First-principles data

Compound  Symmetry  Functional  Remark  Result
rhombohedral Cd₂PI  R3̄m  DFT-PBE  -  cell volume (hexagonal axes, Z = 3) 315.7 Å³; volume per atom 26.31 Å³
tetragonal Al₂ZnRhSr  I4mm  DFT-HSE06  -  unit-cell volume 202.6 Å³; number of formula units Z 2
orthorhombic Al₂YLuO₆  Imm2  DFT-PBEsol  -  unit-cell volume (20 atoms) 199.8 Å³; volume per atom 9.992 Å³
trigonal Al₇ZnAg₈O₁₆  P3̄m1  r²SCANh  -  volume of the conventional unit cell 354.2 Å³; number of formula units Z 1; volume per atom 11.07 Å³
trigonal AlGa₃P₂Sb₂  P3m1  PET-OMat-S (machine-learned potential)  -  volume of the unit cell 203.4 Å³; number of formula units Z 1
V2Cr3  I4/mmm  DFT (LDA)  -  unit cell volume (Z = 2) 114.4 Å³
CsCl-type CsI  Pm3̄m  DFT-r2SCAN  -  cell volume 98.21 Å³; number of atoms in the cell 2
Cd3ZnS4  Pmm2  DFT-PBEsol  -  unit-cell volume 185.6 Å³; number of atoms in the cell 8
fcc Ag  -  GFN1-xTB (tight binding)  -  cell volume V 75.62 Å³; number of atoms in the cell 4
orthorhombic Zr₂SnBaO₆  Amm2  MACE-MPA-0 (machine-learned potential)  -  conventional cell volume (20 atoms) 306.4 Å³
LiAgCu2O4  C2/m  r²SCAN+rVV10  -  cell volume V (16 atoms) 165.6 Å³; volume per atom 10.35 Å³
monoclinic AlLu₂ScO₆  C2/m  DFT-PBEsol  -  unit-cell volume 219.7 Å³; number of atoms in the cell 20; volume per atom 10.98 Å³
AgPbAlTe3  Cm  DFT-r2SCAN  -  cell volume V (Z = 2) 417.3 Å³; volume per atom 34.78 Å³
hexagonal Pa₃Ba₅Te₁₂  P6̄2m  DFT-r2SCAN  -  cell volume 802.8 Å³; number of atoms in the cell 20
orthorhombic MnK₂S₃  Cmcm  r²SCAN+rVV10  -  unit-cell volume 591.6 Å³; number of atoms in the cell 24; volume per atom 24.65 Å³
cubic PdFe  Pm3̄m  DFT-PBE  not the ground state  volume of the conventional unit cell (2 atoms) 28.46 Å³
NiAs-type CuSn  P6₃/mmc  rev-vdW-DF2  -  unit cell volume (4 atoms) 77.27 Å³
tetragonal NbLaO₄  I4₁/a  PET-MAD-S 1.6 (machine-learned potential)  -  unit cell volume (Z = 4) 339.1 Å³
monoclinic Ta₂O₅  Cm  DFT-PBEsol  -  cell volume 533.9 Å³; number of formula units Z 6; volume per atom 12.71 Å³
cubic CoSeS  P2₁3  DFT-r2SCAN  -  cell volume V (12 atoms) 186.0 Å³
orthorhombic CoNb  Pmma  mBEEF  -  unit cell volume (Z = 2) 54.55 Å³
MgZn3O4  P3m1  DFT-PBEsol  -  volume of the unit cell 189.8 Å³; number of atoms in the cell 16; volume per atom 11.86 Å³
cubic PdCr₃  Pm3̄n  DFT (LDA)  -  volume of the conventional unit cell 94.65 Å³; number of formula units Z 2
hexagonal Li₃OCl  P6₃/mmc  DFT-r2SCAN  -  conventional cell volume (Z = 2) 144.6 Å³
CaIrO3  Cmcm  B3LYP  -  cell volume V (20 atoms) 232.6 Å³
rhombohedral CaTlI₃  R3c  DFT-PBE  -  volume of the conventional unit cell (hexagonal axes) 1349 Å³; number of atoms in the cell 30
tetragonal InCu₂Lu₂  P4/mbm  DFT-r2SCAN  -  conventional cell volume (10 atoms) 197.2 Å³; volume per atom 19.72 Å³
Cr2O3  R-3c  r²SCAN+D3  -  unit cell volume (hexagonal axes, 30 atoms) 286.8 Å³
trigonal Zn₆IrCaBa  P3m1  PET-OMat-S (machine-learned potential)  doubtful: it relaxed to a cell whose proportions differ from the given one's by over 8%  cell volume V 185.5 Å³; number of formula units Z 1
CaPd2F6  C2/c  DFT-r2SCAN  -  unit cell volume (Z = 4) 548.3 Å³; volume per atom 15.23 Å³
monoclinic GaInTe₃  C2  DFT-PBEsol  -  volume of the conventional unit cell (20 atoms) 661.5 Å³; volume per atom 33.07 Å³
PtNO2F6  Cmmm  HSE06+D3(BJ)  doubtful: it relaxed to a cell whose proportions differ from the given one's by over 8%  cell volume 277.0 Å³; number of atoms in the cell 20; volume per atom 13.85 Å³